r²SCAN+rVV10 gives BiAlPoTe4 (I-4) a cell volume V (14 atoms) of 491.4 Å³ and a volume per atom of 35.10 Å³. r2SCAN meta-GGA gives vacancy-ordered double perovskite Cs2PtBr6 (Fm-3m) a cell volume V (Z = 4) of 1259 Å³ and a volume per atom of 34.98 Å³. r2SCAN meta-GGA predicts that BaCo2Ge2 (I4/mmm) has a volume of the unit cell (10 atoms) of 201.8 Å³. PET-OMAD-S (machine-learned potential) gives Ta5V (P2/m) a volume of the unit cell of 101.9 Å³ and a number of formula units Z of 1. MACE-MPA-0 (machine-learned potential) predicts that ZrPd5In (P4/mmm) has a volume of the unit cell (7 atoms) of 126.2 Å³. HSE06 hybrid DFT predicts that Cs2KRbSe6 (Cm) has a volume of the conventional unit cell of 734.2 Å³ and a number of formula units Z of 2. SevenNet-0 (machine-learned potential) gives YScB2N4 (Cm) a unit cell volume (Z = 2) of 196.6 Å³. DFT-LDA gives Heusler Co2FeSn (Fm-3m) a unit cell volume (16 atoms) of 197.7 Å³. r2SCAN meta-GGA gives Ti6AlGe (P-6m2) a conventional cell volume of 129.8 Å³, a number of atoms in the cell of 8 and a volume per atom of 16.23 Å³. r2SCAN meta-GGA gives Zr6Fe2In (Immm) a cell volume V of 748.1 Å³ and a number of formula units Z of 4. r²SCAN+rVV10 predicts that Cs3Tl3SrI8 (R-3m) has a unit cell volume (hexagonal axes) of 2300 Å³, a number of formula units Z of 3 and a volume per atom of 51.11 Å³. BLYP gives Y3RhZn2 (P4/mmm) a volume of the conventional unit cell of 135.6 Å³ and a number of atoms in the cell of 6. r2SCAN meta-GGA gives ilmenite-type MnSnO3 a unit cell volume (hexagonal axes) of 362.0 Å³, a number of atoms in the cell of 30 and a volume per atom of 12.07 Å³. SevenNet-0+D3(BJ) (machine-learned potential) gives rock-salt CsBr a unit-cell volume (8 atoms) of 386.1 Å³. r2SCAN meta-GGA predicts that InGaAlP3 (P63mc) has a volume of the unit cell (Z = 2) of 265.5 Å³. r²SCAN+rVV10 predicts that HfZr2Ti3Nb3Pd3 (Cmm2) has a unit cell volume (Z = 2) of 422.8 Å³.